First-principles data

Crystal	Symmetry	Method	Powder SHG coefficient [pm/V]	Maximum second-order NLO coefficient d for co-polarized fundamental and SH waves [pm/V]	Miller's rule coefficient Δ [pm/V]
tetragonal ordered Al2CSe0.5S0.5	I-4	DFT-r2SCAN	8.85	12.1	0.059